| Formula | Symmetry | System | Method | Magnetic-ion contribution to the states at the poorer edge of the DMFT gap (0 if there is no gap or a wide band sets it) [%] |
|---|---|---|---|---|
| potassium iron cobalt phosphide (KFeCoP₂) | I-4m2 | double counting: fixed, kelvin: 600 | PBEsol+DMFT at 600 K with a fixed double counting | 0.0 |
| LiCoF4 | P21/c | double counting: following, kelvin: 600 | PBEsol+DMFT at 600 K | 91 |
| Rb2CoMnO4 | I-4 | double counting: fixed, kelvin: 600 | PBEsol+DMFT at 600 K with a fixed double counting | 0.0 |
| lithium nickel phosphide (Li₂Ni₁₂P₇) | P-6 | double counting: fixed, kelvin: 600 | PBEsol+DMFT at 600 K with a fixed double counting | 0.0 |